DFT results

crystal; symmetry; functional; result
NaIn2Sn; P4/mmm; r2SCAN; "cell volume V 101.8 Å³; number of atoms in the cell 4"
ordered Ta₂Mo₀.₅W₀.₅; #65; r2SCAN; "unit cell volume 206.1 Å³; number of atoms in the cell 12"
AgInSeS; #6; HSE06; "conventional cell volume 215.1 Å³; number of atoms in the cell 8; volume per atom 26.88 Å³"
ZrMoN2; P-3m1; PBEsol; conventional cell volume (4 atoms) 43.41 Å³
InGa3PAs3; R3m; PBEsol; conventional cell volume (hexagonal axes, 24 atoms) 560.1 Å³
rutile GeO2; P42/mnm; rigid-ion Morse (force field); volume of the conventional unit cell (Z = 2) 56.43 Å³
Li₂MgZnH₆; #225; PBEsol; "cell volume 385.2 Å³; number of formula units Z 4"
Sn; #221; r2SCAN; unit cell volume (1 atom) 28.48 Å³
SrCuO₂(O₂); #2; r2SCAN; "volume of the conventional unit cell (Z = 2) 158.8 Å³; volume per atom 13.23 Å³"
C₄H₈N₁₂O₆; #14; rVV10; "unit-cell volume 579.0 Å³; number of atoms in the cell 60"
Zr₈Cu₂FeNi; #89; MACE-MPA-0 (machine-learned potential); "volume of the unit cell 227.2 Å³; number of atoms in the cell 12"
ReB2; P63/mmc; PBEsol; "unit cell volume (12 atoms) 105.7 Å³; volume per atom 8.812 Å³"
RbVTe₃; #20; PBEsol; volume of the conventional unit cell (Z = 4) 613.1 Å³
NaLiTe; P4/nmm; PBE; "cell volume (6 atoms) 152.0 Å³; volume per atom 25.33 Å³"
KVO₂(SeO₄)·3H₂O; #4; r2SCAN; "cell volume 395.6 Å³; number of atoms in the cell 36; volume per atom 10.99 Å³"
Cd4STe3; I-42m; PET-MAD-S 1.6 (machine-learned potential); "cell volume 520.4 Å³; number of formula units Z 2"
LaBiAl₂O₆; #155; MACE-MPA-0 (machine-learned potential); unit cell volume (hexagonal axes, Z = 3) 336.4 Å³
Ba2Au4Zn3Bi; P-4m2; r2SCAN; unit cell volume (10 atoms) 241.5 Å³
BeAlB; #164; r2SCAN; "cell volume V (Z = 6) 183.8 Å³; volume per atom 10.21 Å³"
YbZn₂P₂; #164; r2SCAN; unit-cell volume (5 atoms) 91.80 Å³
Ir₈Cu; #139; PBEsol; "volume of the unit cell (18 atoms) 249.5 Å³; volume per atom 13.86 Å³"
Ti₃Ru₄Cu; #166; r2SCAN; "unit cell volume (hexagonal axes) 334.2 Å³; number of atoms in the cell 24; volume per atom 13.93 Å³"
MgV₂S₄; #58; r2SCAN; "cell volume 239.0 Å³; number of formula units Z 2"
InAl₂AsSb₂; #119; PBEsol; "unit cell volume 343.7 Å³; number of atoms in the cell 12; volume per atom 28.64 Å³"
KAg₂PO₄; #121; PBEsol; "unit cell volume (Z = 2) 225.7 Å³; volume per atom 14.10 Å³"
ordered PbTe₀.₅Se₀.₅; #51; GFN1-xTB (tight binding); "conventional cell volume 226.5 Å³; number of atoms in the cell 8"
TiMnCoGe; #216; HSE06; "volume of the conventional unit cell 189.9 Å³; number of formula units Z 4"
BiBTeO₅; #1; r²SCAN+rVV10; cell volume (8 atoms) 112.9 Å³
Ca3AsBrCl2; P4/mmm; PBEsol; conventional cell volume (7 atoms) 190.2 Å³
rocksalt AgF; #225; r²SCAN+D4; volume of the conventional unit cell (Z = 4) 117.6 Å³
gillespite-type BaCrSi₄O₁₀; -; r²SCAN+U; "cell volume V 921.6 Å³; number of formula units Z 4; volume per atom 14.40 Å³"
Ti₂CdN; #194; r2SCAN; "conventional cell volume 114.0 Å³; number of atoms in the cell 8; volume per atom 14.25 Å³"